DFT results

r2SCAN run on In3C2 (P321) finished: volume of the unit cell = 1572 Å³, number of formula units Z = 15
PBE+U run on Sr6Mn2Mo3O18 (P1) finished: volume of the unit cell (Z = 1) = 376.7 Å³
LDA run on MoSSe (P-6m2) finished: volume of the unit cell = 109.5 Å³, number of atoms in the cell = 6
PBE run on GeZrSi2O8 (No. 82) finished: volume of the unit cell = 235.1 Å³, number of atoms in the cell = 24, volume per atom = 9.795 Å³